Calculated properties

tetragonal Ti₂PdZn (space group No. 139) by r2SCAN meta-GGA -> width of the energy range where the principal components of Re ε differ in sign 0.00 eV, ⟨ε2^inter⟩ (800–2500 nm) 33